Calculated properties

melt-quenched amorphous Se45Ge33As14Si8 was studied in a learned potential, where its density equals 4.333 g/cm³, its number density equals 36.124 atoms/nm³ and its mean coordination equals 2.970.
Within r2SCAN meta-GGA, Be3Zn3P4 (Pmm2, no. 25) is found to have a density of 3.64 g/cm³, an energy above competing phases of 41 meV/atom and a cohesive energy of 3.20 eV/atom.